First-principles data

1. alpha-strontium metasilicate: r²SCAN square root of the 1D mean-square displacement of O at 0 K 5.9 pm, square root of the 1D mean-square displacement of O at 300 K 9.4 pm, square root of the 1D mean-square displacement of Si at 0 K 4.2 pm, square root of the 1D mean-square displacement of Si at 300 K 7.1 pm, square root of the 1D mean-square displacement of Sr at 0 K 4.0 pm, square root of the 1D mean-square displacement of Sr at 300 K 8.2 pm
2. corundum-type In2O3 in R-3c: r²SCAN square root of the 1D mean-square displacement of O at 0 K 5.4 pm, square root of the 1D mean-square displacement of O at 300 K 7.5 pm, square root of the 1D mean-square displacement of In at 0 K 3.2 pm, square root of the 1D mean-square displacement of In at 300 K 6.4 pm
3. AgZn2AlTe4 in I-42m: r²SCAN square root of the 1D mean-square displacement of Al at 0 K 5.4 pm, square root of the 1D mean-square displacement of Al at 300 K 11.0 pm, square root of the 1D mean-square displacement of Zn at 0 K 5.1 pm, square root of the 1D mean-square displacement of Zn at 300 K 12.8 pm, square root of the 1D mean-square displacement of Ag at 0 K 5.0 pm, square root of the 1D mean-square displacement of Ag at 300 K 15.1 pm